ZnCd3Te4 (P-43m) by PET-MAD-S 1.6 (machine-learned potential) -> volume of the conventional unit cell 267.1 Å³, number of atoms in the cell 8
2H-YCuO2 by r2SCAN meta-GGA -> conventional cell volume 122.5 Å³, number of formula units Z 2, volume per atom 15.31 Å³
Ti4Ru3Cu (Pmmm) by GGA-PBEsol -> unit cell volume 112.7 Å³, number of formula units Z 1
Sn3STe2 (P-3m1) by PBE+U -> unit cell volume 179.6 Å³, number of formula units Z 1